We ran GGA-PBEsol on AlGaPt [R-3m] and found that its cell volume V (hexagonal axes, 18 atoms) is 310.6 Å³.